{"compound": "solid solution of 50 mol% MoTe2 in MoSe2, Nb-doped at a level of 10^20.2 cm⁻³, grown under hydrogen (10^−0.5 bar, 675 °C, anion share 0.6) and thermally annealed at 650 °C", "method": "VASP (PBEsol with hybrid band edges)", "log10 of the holes per cm³": 19.52, "acceptor level [eV]": 0.128, "log10 of the solubility per cm³": 20.90, "supersaturation [eV]": -0.241}
{"compound": "MoS2 containing 10^17 P atoms/cm³, grown at 700 °C and anion richness 0 (0 = anion-poor, 1 = anion-rich)", "method": "VASP (PBEsol)", "log10 of the holes per cm³": 16.86, "supersaturation [eV]": 0.505}
{"compound": "10^20.22 cm⁻³ Ga-doped Ge–50 at.% Si grown at a temperature of 600 °C", "method": "Our DFT code (r²SCAN)", "log10 of the holes per cm³": 20.22, "acceptor level [eV]": 0.0241, "supersaturation [eV]": -0.0607}
{"compound": "InSe co-doped with 10^17.35 cm⁻³ Cd and 10^20.5 cm⁻³ Te and grown at 650 °C with an anion share of 0.71", "method": "Our DFT code (r²SCAN)", "log10 of the holes per cm³": 17.23, "log10 of the compensating charge per cm³": 15.79, "log10 of the solubility per cm³": 18.29, "supersaturation [eV]": -0.167}
{"compound": "solid solution of 40 mol% ZnSe in ZnTe, N-doped at a level of 10^19.5 cm⁻³, grown under hydrogen (10^−1 bar, 500 °C, anion share 0) and thermally annealed at 450 °C", "method": "VASP (PBEsol with hybrid band edges)", "log10 of the holes per cm³": 18.18, "log10 of the solubility per cm³": 17.97, "supersaturation [eV]": 0.235}
{"compound": "solid solution of 38 mol% GaAs in GaP, Be-doped at a level of 10^19.3 cm⁻³, grown under hydrogen (10^−1 bar, 1000 °C, anion share 0.5) and thermally annealed at 550 °C", "method": "Our DFT code (r²SCAN)", "log10 of the holes per cm³": 19.30, "acceptor level [eV]": 0.0320, "supersaturation [eV]": -0.655}
{"compound": "GaAs containing 10^19.62 Be atoms/cm³, grown at 400 °C and anion richness 0.6 (0 = anion-poor, 1 = anion-rich)", "method": "Our DFT code (r²SCAN)", "log10 of the holes per cm³": 19.62, "supersaturation [eV]": -0.200}
{"compound": "4H-SiC, doped with 10^20.2 cm⁻³ Al, grown at 1700 °C with anion share 1", "method": "VASP (PBEsol)", "log10 of the holes per cm³": 19.77, "acceptor level [eV]": 0.160, "log10 of the compensating charge per cm³": 16.05, "supersaturation [eV]": -0.0389}
{"compound": "GaAs containing 10^18.33 Mg atoms/cm³, grown at 800 °C and anion richness 0.7 (0 = anion-poor, 1 = anion-rich)", "method": "VASP (PBEsol with hybrid band edges)", "log10 of the holes per cm³": 18.33, "log10 of the compensating charge per cm³": 15.73, "supersaturation [eV]": -0.179}
{"compound": "solid solution of 47 mol% GaAs in InAs, Cd-doped at a level of 10^18.45 cm⁻³, grown under hydrogen (10^−1 bar, 600 °C, anion share 0.2) and thermally annealed at 400 °C", "method": "HSE (33% exact exchange) defect energies in mass action", "log10 of the holes per cm³": 18.32, "log10 of the compensating charge per cm³": 15.09, "supersaturation [eV]": 0.135}
{"compound": "crystal of GaP with magnesium doping of 10^15.4 per cm³, thermally annealed at 500 °C following 700 °C growth at anion share 0.2 under hydrogen at 10^−2 bar", "method": "VASP (PBEsol)", "log10 of the holes per cm³": 15.40, "log10 of the solubility per cm³": 18.17, "supersaturation [eV]": -0.678}
{"compound": "GaSe containing 10^18 Zn atoms/cm³, grown at 900 °C and anion richness 0.65 (0 = anion-poor, 1 = anion-rich)", "method": "HSE06 defect energies in mass action", "log10 of the holes per cm³": 16.04, "log10 of the solubility per cm³": 18.14, "supersaturation [eV]": -0.0564}
{"compound": "ZnTe, doped with 10^19.2 cm⁻³ P, grown at 1000 °C with anion share 0.3", "method": "VASP (PBEsol with hybrid band edges)", "log10 of the holes per cm³": 19.19, "acceptor level [eV]": 0.0447, "log10 of the compensating charge per cm³": 17.6, "supersaturation [eV]": -0.0585}
{"compound": "GaP grown at 950 °C with anion share 0.5, incorporating 24% GaAs and 10^19.5 beryllium atoms per cm³", "method": "Our DFT code (r²SCAN)", "log10 of the holes per cm³": 19.50, "acceptor level [eV]": 0.0347, "log10 of the solubility per cm³": 20.37, "supersaturation [eV]": -0.450}
{"compound": "MoSe2, doped with 10^19.3 cm⁻³ Nb, grown at 1100 °C with anion share 0.75", "method": "VASP (PBEsol)", "log10 of the holes per cm³": 18.85, "acceptor level [eV]": 0.0840, "log10 of the solubility per cm³": 21.17, "supersaturation [eV]": -1.04}
{"compound": "GaAs containing 10^18.5 Ge atoms/cm³, grown at 900 °C and anion richness 0 (0 = anion-poor, 1 = anion-rich)", "method": "VASP (PBEsol with hybrid band edges)", "log10 of the holes per cm³": 18.28, "log10 of the compensating charge per cm³": 16.76, "log10 of the solubility per cm³": 20.25, "supersaturation [eV]": -0.543}